Calculated properties

Crystal	Space group	Case	Theory	Remark	Result
Ga8In2Zn	P4/mmm	-	DFT-r2SCAN	-	EFG tensor eigenvalue Vzz for Zn -0.91 ×10²¹ V/m²; EFG asymmetry (Zn) 0.00; Zn quadrupolar coupling constant CQ (absolute value) 2.68 MHz; highest pure quadrupole resonance frequency of zinc 0.803 MHz; EFG tensor eigenvalue Vzz for In 0.36 ×10²¹ V/m²; EFG asymmetry (In) 0.00
Co2Ga	I4/mmm	-	DFT-r2SCAN	metallic, and in good metals electrons carry most of the heat	ratio of bulk to shear moduli (K/G) 2.51; speed of longitudinal sound waves 5.27 km s⁻¹; transverse sound velocity 2.69 km s⁻¹; average sound velocity 3.01 km s⁻¹; T_Debye 395 K; κph,min 1.1 W m-1 K-1
Gd2O9W2	P-1	-	DFT-r2SCAN	-	modulus of elasticity in shear 56.9 GPa; Young modulus 147 GPa; Poisson's ratio 0.29; mass density 8.37 g/cm3; incompressibility K 116 GPa; universal anisotropy index A^U 0.31
IrNbV2	Ama2	-	DFT-r2SCAN	-	number of electrons in occupied 4d states per Nb atom 4.4; mean energy of the filled niobium 4d states measured from the Fermi level -2.68 eV; number of electrons in occupied 3d states per V atom 3.9; mean energy of the filled vanadium 3d states measured from the Fermi level -1.88 eV; number of electrons in occupied 5d states per Ir atom 7.8; mean energy of the filled iridium 5d states measured from the Fermi level -3.87 eV
Nb3S4	P6_3/m	-	DFT-r2SCAN	-	orientation-averaged linear CTE (100 K) 4.2 10⁻⁶/K; orientation-averaged linear CTE (200 K) 7.1 10⁻⁶/K; orientation-averaged linear CTE (300 K) 8.2 10⁻⁶/K; orientation-averaged linear CTE (400 K) 8.6 10⁻⁶/K; orientation-averaged linear CTE (500 K) 8.9 10⁻⁶/K; orientation-averaged linear CTE (700 K) 9.2 10⁻⁶/K
NbN on a Ga2AsSb(001) substrate	-	-	r2SCAN with HSE06 band edges	this method failed a lab check: a barrier's change between two contacts on one III–V crystal; this method failed a lab check: a barrier's change between two nitrides or other such compounds on Si or Ge	Schottky barrier height for electrons 0.51 eV; Schottky barrier height for holes -0.10 eV
C3La2Rh5	P4/mbm	-	DFT-r2SCAN	-	real part of the dielectric function at 633 nm 0.68; absorptive part ε2 of the complex permittivity for 633 nm light 20
CuMnGaSe3	Cm	-	r2SCAN shifted to the HSE06 gap	-	computed blueshift of the absorption onset from the bandgap 0.12 eV; direct absorption edge (α = 10 μm⁻¹) 2.43 eV; absorption coefficient at 589 nm from direct transitions 5.6 per μm; theoretical maximum power conversion efficiency of a 0.5 μm thick solar cell from direct absorption 28.0 %
AuCu6Ge2	P-62m	-	DFT-r2SCAN	-	NN Cu–Ge separation 2.44 Å; dNN(Cu–Cu) 2.62 Å; NN Cu–Au separation 2.64 Å
As2YbZn2	P-3m1	-	DFT-r2SCAN	doubtful	formation energy per atom -0.80 eV/atom
ScAlN2(010) (Pmc2_1) [wurtzite (10-10)] on a ZnRh2O4(110) (Fd-3m) substrate	-	-	r2SCAN+rVV10 with HSE06 band edges	-	valence band discontinuity ΔEv (positive if higher in ScAlN2) -0.05 eV; conduction band discontinuity ΔEc (positive if higher in ScAlN2) 1.22 eV
GeLa2Zn2	C2/m	-	DFT-r2SCAN	-	PDOS(EF) of lanthanum 5d orbitals per eV per atom of La 1.16; PDOS(EF) of lanthanum 4f orbitals per eV per atom of La 0.079; PDOS(EF) of zinc 3d orbitals per eV per atom of Zn 0.012; PDOS(EF) of germanium 4s orbitals per eV per atom of Ge 0.015; PDOS(EF) of germanium 4p orbitals per eV per atom of Ge 0.15
Cl10ORu2Tl4	I4/mmm	-	DFT-HSE06	-	computed smallest direct gap 1.47 eV
Er2AlSi3	Pnma	-	r2SCAN+rVV10	-	work of adhesion to Mg(0001) (r2SCAN+rVV10) 1.36 J/m2; Mg(0001) interface energy σ_int from r2SCAN+rVV10 0.51 J/m2; ratio of work of adhesion to work of cohesion for the interface with Mg(0001) (DFT, r2SCAN+rVV10) 0.958
interface between Sc(0001) and LiCl(001) (rock salt structure)	-	-	r2SCAN+rVV10 with HSE06 band edges	-	Schottky barrier height for electrons 2.49 eV
BaInRh	P2_1/c	-	DFT-r2SCAN	-	NN Rh–In separation 2.59 Å; NN Ba–Rh separation 3.08 Å
amorphous Ni44Ta31B18P7	-	-	DFT-r2SCAN	a learned potential made the glass; this method failed its lab check	κ_total at 300 K 4.33 W m-1 K-1; κel(300 K) 3.83 W m-1 K-1; phonon contribution to the thermal conductivity at 300 K 0.50 W m-1 K-1
O7Sc3V	C222_1	-	DFT-r2SCAN	-	EFG tensor eigenvalue Vzz for V 3.03 ×10²¹ V/m²; EFG asymmetry (V) 0.84; V quadrupolar coupling constant CQ (absolute value) 3.81 MHz; highest pure quadrupole resonance frequency of vanadium 0.755 MHz
ordered Sn0.75Ge0.25	I-42d	temperature: 300, bands: hse06, doping: 20	Boltzmann transport in two models of scattering (r2SCAN's bands fitted to HSE06's, with spin-orbit coupling)	-	two-signed Seebeck coefficient S (T = 300 K) -77 μV/K
Cl2Tl	I4_1/a	-	HSEsol	-	static dielectric constant κ 11.9
Al2CrIr2NiZr2	P-4m2	-	DFT-r2SCAN	-	fractional change in magnetic moment per fractional change in volume 0.98; incompressibility K 176 GPa
VPt12Ga3	P4/mmm	-	DFT-r2SCAN	-	NN Pt–Ga separation 2.72 Å; dNN(Pt–Pt) 2.73 Å; NN V–Pt separation 2.73 Å
HgMgSe4Zn2	I-42m	-	r2SCAN+rVV10	-	K0 59 GPa
amorphous Sc40O60 (at.%)	-	Cl(i), site-averaged	DFT-HSE06	this method failed its lab check; a learned potential made the glass	charge-state transition level (0/+) referenced to the VBM 2.13 eV; charge-state transition level (0/+) under the CBM 3.35 eV; charge-state transition level (-/0) referenced to the VBM 1.19 eV; charge-state transition level (-/0) under the CBM 4.30 eV; charge-state transition level (-/+) referenced to the VBM 1.66 eV; charge-state transition level (-/+) under the CBM 3.83 eV